barium indium phosphide (BaInP) [Pnma] by r²SCAN+rVV10 => rms vibrational amplitude of P in the a direction at 298 K 0.094 Å, rms displacement of P along the b axis at 298 K 0.119 Å, rms vibrational amplitude of phosphorus in the c direction at 298 K 0.096 Å
bismuth indium selenide (BiInSe$_3$) [R3m] by r²SCAN+rVV10 => rms vibrational amplitude of bismuth in the c direction at 298 K 0.134 Å, r.m.s. amplitude of thermal vibration of Bi transverse to the c-axis at T = 298 K 0.104 Å, rms vibrational amplitude of indium in the c direction at 298 K 0.146 Å, r.m.s. amplitude of thermal vibration of In transverse to the c-axis at T = 298 K 0.117 Å, rms vibrational amplitude of selenium in the c direction at 298 K 0.121 Å, r.m.s. amplitude of thermal vibration of Se transverse to the c-axis at T = 298 K 0.112 Å